{"compound": "CsK2AuO2", "space_group": "Pnma, orthorhombic", "method": "r2SCAN meta-GGA", "G [GPa]": 9.5, "Young modulus [GPa]": 25.7, "negative ratio of transverse to axial strain": 0.35, "crystal density [g/cc]": 5.12, "bulk modulus under hydrostatic loading [GPa]": 28.6, "universal anisotropy": 0.87}
{"compound": "Ba2ScAs2", "space_group": "Ibam, orthorhombic", "method": "r2SCAN+rVV10", "G [GPa]": 17.1, "Young modulus [GPa]": 45.1, "negative ratio of transverse to axial strain": 0.32, "crystal density [g/cc]": 4.85, "bulk modulus under hydrostatic loading [GPa]": 41.9, "universal anisotropy": 0.50}
{"compound": "Sn5F12", "space_group": "P21/c", "method": "r2SCAN meta-GGA", "G [GPa]": 10.6, "Young modulus [GPa]": 24.5, "negative ratio of transverse to axial strain": 0.16, "crystal density [g/cc]": 4.81, "bulk modulus under hydrostatic loading [GPa]": 10.5, "universal anisotropy": 1.6}
{"compound": "Sr8CaP6", "space_group": "R-3, rhombohedral", "method": "r2SCAN+rVV10", "G [GPa]": 19.5, "Young modulus [GPa]": 50.5, "negative ratio of transverse to axial strain": 0.30, "crystal density [g/cc]": 3.45, "bulk modulus under hydrostatic loading [GPa]": 38.5, "universal anisotropy": 2.5}
{"compound": "Be2PoTe", "space_group": "R3m, rhombohedral", "method": "r2SCAN+rVV10", "G [GPa]": 39, "Young modulus [GPa]": 94}
{"compound": "dolomite-type BaTi(BO3)2", "space_group": "R-3, rhombohedral", "method": "r2SCAN meta-GGA", "G [GPa]": 47, "Young modulus [GPa]": 124}
{"compound": "TaNbO2N2", "space_group": "C2/m, monoclinic", "method": "r2SCAN meta-GGA", "G [GPa]": 75.8, "Young modulus [GPa]": 204, "negative ratio of transverse to axial strain": 0.35, "crystal density [g/cc]": 6.84, "bulk modulus under hydrostatic loading [GPa]": 220, "universal anisotropy": 0.97}
{"compound": "Sr2AgSb", "space_group": "Fm-3m", "method": "r2SCAN+rVV10", "G [GPa]": 25, "Young modulus [GPa]": 62}
{"compound": "ThVO3", "space_group": "Pnma, orthorhombic", "method": "r2SCAN+U", "G [GPa]": 73, "Young modulus [GPa]": 191}
{"compound": "Zn3Ga5", "space_group": "R-3m, rhombohedral", "method": "r2SCAN meta-GGA", "G [GPa]": 25.4, "Young modulus [GPa]": 67.7, "negative ratio of transverse to axial strain": 0.33, "crystal density [g/cc]": 6.78, "bulk modulus under hydrostatic loading [GPa]": 65.4, "universal anisotropy": 1.1}
{"compound": "ZnGe2Se", "space_group": "R3m, rhombohedral", "method": "r2SCAN meta-GGA", "G [GPa]": 41, "Young modulus [GPa]": 102}
{"compound": "Th2Pd", "space_group": "I4/mcm, tetragonal", "method": "r2SCAN meta-GGA", "G [GPa]": 20.3, "Young modulus [GPa]": 56.5, "negative ratio of transverse to axial strain": 0.39, "crystal density [g/cc]": 11.9, "bulk modulus under hydrostatic loading [GPa]": 84.3, "universal anisotropy": 1.6}
{"compound": "Ca2Ir2InGa3", "space_group": "Cm, monoclinic", "method": "r2SCAN meta-GGA", "G [GPa]": 28.7, "Young modulus [GPa]": 75.4, "negative ratio of transverse to axial strain": 0.31, "crystal density [g/cc]": 8.17, "bulk modulus under hydrostatic loading [GPa]": 63.8, "universal anisotropy": 2.7}
{"compound": "VMnRu4Si2", "space_group": "R-3m, rhombohedral", "method": "r2SCAN meta-GGA", "G [GPa]": 127, "Young modulus [GPa]": 327, "negative ratio of transverse to axial strain": 0.29, "crystal density [g/cc]": 9.17, "bulk modulus under hydrostatic loading [GPa]": 262, "universal anisotropy": 0.00}
{"compound": "ZrRh", "space_group": "Cmcm, orthorhombic", "method": "r2SCAN meta-GGA", "G [GPa]": 56, "Young modulus [GPa]": 152}
{"compound": "Pt5Cu4Zn", "space_group": "P4/mmm, tetragonal", "method": "r2SCAN meta-GGA", "G [GPa]": 66.4, "Young modulus [GPa]": 180, "negative ratio of transverse to axial strain": 0.36, "crystal density [g/cc]": 15.8, "bulk modulus under hydrostatic loading [GPa]": 210, "universal anisotropy": 1.2}
{"compound": "Ag7Au11In2", "space_group": "Pmm2, orthorhombic", "method": "r2SCAN meta-GGA", "G [GPa]": 27, "Young modulus [GPa]": 74}
{"compound": "CaBi2SnO8", "space_group": "Cmmm, orthorhombic", "method": "r2SCAN meta-GGA", "G [GPa]": 65.7, "Young modulus [GPa]": 171, "negative ratio of transverse to axial strain": 0.30, "crystal density [g/cc]": 7.19, "bulk modulus under hydrostatic loading [GPa]": 141, "universal anisotropy": 2.5}
{"compound": "La2Pd4Zn3Ga", "space_group": "P-4m2, tetragonal", "method": "r2SCAN meta-GGA", "G [GPa]": 12.1, "Young modulus [GPa]": 35.0, "negative ratio of transverse to axial strain": 0.44, "crystal density [g/cc]": 8.31, "bulk modulus under hydrostatic loading [GPa]": 98.6, "universal anisotropy": 2.8}
{"compound": "C15H12N4OS", "space_group": "P-1, triclinic", "method": "r2SCAN+rVV10", "G [GPa]": 5.8, "Young modulus [GPa]": 15.3, "negative ratio of transverse to axial strain": 0.32, "crystal density [g/cc]": 1.59, "bulk modulus under hydrostatic loading [GPa]": 13.8, "universal anisotropy": 6.7}
{"compound": "Pd4CuGaP", "space_group": "P4/mmm", "method": "r2SCAN meta-GGA", "G [GPa]": 49.1, "Young modulus [GPa]": 135, "negative ratio of transverse to axial strain": 0.37, "crystal density [g/cc]": 9.74, "bulk modulus under hydrostatic loading [GPa]": 173, "universal anisotropy": 0.28}
{"compound": "Hf5TiC6", "space_group": "P4/mmm", "method": "r2SCAN meta-GGA", "G [GPa]": 193, "Young modulus [GPa]": 459}
{"compound": "La2AlIrO6", "space_group": "P21/c, monoclinic", "method": "r2SCAN meta-GGA", "G [GPa]": 69, "Young modulus [GPa]": 184}
{"compound": "LaCuO3", "space_group": "Pm-3m", "method": "r2SCAN+U", "G [GPa]": 111, "Young modulus [GPa]": 278}